At the r2SCAN meta-GGA level, Ti₂Pd₂Sn (space group R3̄m) shows a nearest neighbours (Ti–Pd) of 2.71 Å and a nearest neighbours (Pd–Sn) of 2.78 Å.

According to r2SCAN meta-GGA, CaRuRhC₂ (space group I4̄m2) has a formation energy of 0.02 eV/atom.

At the r2SCAN meta-GGA level, Cu₂GeSeS₂ (space group Cc) shows a shear modulus of 34 GPa and a Young's modulus of 89 GPa.

At the r2SCAN meta-GGA level, zircon-type ScVO₄ (space group I4₁/amd) shows a mean phonon frequency (Sc) of 238 cm-1, a mean phonon frequency (V) of 429 cm-1 and a mean phonon frequency (O) of 433 cm-1.